Simulation summary

When Ir4TaMg3 (Im-3m) is calculated with DFT (r2SCAN), the magnetic moment per formula unit is 0.00 μB.

We ran PBE+D3 on H2Cl4O2 (P21/c) and found that its magnetic moment per formula unit is 0.00 μB.

We ran r²SCAN+rVV10 on TlRb3AsTe4 (P3) and found that its magnetic moment per formula unit is 0.00 μB.

We ran DFT (r2SCAN) on SnNiCoZr (F-43m) and found that its magnetic moment per formula unit is 0.00 μB.